Computed values

[r2SCAN+rVV10] tetragonal tin dichloride difluoride (I4/mmm, tetragonal): net magnetic moment = 0.00 μB/formula unit
[r2SCAN] trigonal dititanium carbide (R-3m, rhombohedral): net magnetic moment = 0.00 μB/formula unit
[r2SCAN] orthorhombic Mn3CP (Cmcm, orthorhombic): net magnetic moment = 0.00 μB/formula unit
[HSE06] RbAgRuCl6 (P312) (remark: another spin order may be lower): net magnetic moment = 2.00 μB/formula unit
[r2SCAN] monoclinic Sr2VN3 (C2/c, monoclinic): net magnetic moment = 0.00 μB/formula unit
[r2SCAN] cubic Ba2YbRuO6 (Fm-3m, cubic): net magnetic moment = 0.00 μB/formula unit
[r2SCAN] ZrRu3C (Pm-3m): net magnetic moment = 0.00 μB/formula unit
[r2SCAN+rVV10] tetragonal LiSbN2 (I41/amd, tetragonal): net magnetic moment = 0.00 μB/formula unit